Calculated properties

1. V8Ir (I4/mmm): r2SCAN meta-GGA conventional cell volume (Z = 2) 238.2 Å³
2. AgPbSF (P4/nmm): r2SCAN+rVV10 cell volume (8 atoms) 149.0 Å³
3. scheelite-type calcium molybdate: r2SCAN+D4 unit cell volume 307.4 Å³, number of formula units Z 4, volume per atom 12.81 Å³
4. MgLaCu (P4/nmm): optB88-vdW cell volume (6 atoms) 141.6 Å³, volume per atom 23.59 Å³
5. Ti4Pd20AgAu11In4 (P2/m): r2SCAN meta-GGA conventional cell volume 1286 Å³, number of formula units Z 2
6. CaAgSiGe2 (I4mm): AM05 conventional cell volume 200.0 Å³, number of atoms in the cell 10
7. niobium digermanide (P6_222): MACE-MPA-0 (machine-learned potential) unit cell volume (Z = 3) 146.8 Å³, volume per atom 16.32 Å³
8. LaPt3P (P4mm): r2SCAN meta-GGA cell volume V (5 atoms) 91.83 Å³, volume per atom 18.37 Å³
9. VS (Pnma): PET-MAD-S 1.6 (machine-learned potential) unit cell volume 109.3 Å³, number of atoms in the cell 8
10. Y4GaN5 (Pmn21): r2SCAN meta-GGA conventional cell volume 1125 Å³, number of formula units Z 8
11. SiGe (R3m): GFN1-xTB (tight binding) unit cell volume (hexagonal axes) 554.0 Å³, number of formula units Z 12
12. InGaSe2 (R3m): PBEsol+D3(BJ) cell volume (hexagonal axes) 299.9 Å³, number of formula units Z 3
13. ZrTaB2 (Amm2): r2SCAN meta-GGA conventional cell volume (Z = 2) 98.64 Å³
14. Ga2AlNP2 (Imm2): r2SCAN meta-GGA volume of the conventional unit cell 200.1 Å³, number of atoms in the cell 12
15. Na2V9O19 (C2/m): PBE+U volume of the conventional unit cell (Z = 2) 705.6 Å³
16. MgIrGa (I212121): r2SCAN meta-GGA volume of the conventional unit cell (12 atoms) 191.3 Å³
17. Re4SeTe7 (P3m1): rev-vdW-DF2 unit cell volume 303.5 Å³, number of atoms in the cell 12, volume per atom 25.29 Å³
18. Sr2AlPbBi4 (Pmma): MACE-MPA-0 (machine-learned potential) volume of the conventional unit cell 505.0 Å³, number of formula units Z 2, volume per atom 31.56 Å³
19. BaZnSn (P6_3/mmc): MACE-MPA-0 (machine-learned potential) volume of the unit cell (Z = 2) 193.2 Å³
20. Ga3AlBP5 (R3m): GFN1-xTB (tight binding) unit-cell volume (hexagonal axes) 606.5 Å³, number of atoms in the cell 30
21. Mg4PdAl (I422): PET-OMat-S (machine-learned potential) unit cell volume (12 atoms) 238.7 Å³
22. rhombohedral lanthanum oxyfluoride: GGA-PBE unit cell volume (hexagonal axes) 291.7 Å³, number of formula units Z 6
23. Mn3Au3Sn2 (Amm2): MACE-MPA-0 (machine-learned potential) volume of the unit cell (Z = 2) 289.2 Å³, volume per atom 18.08 Å³
24. CSi5 (C2/m): GFN1-xTB (tight binding) cell volume V 424.5 Å³, number of formula units Z 4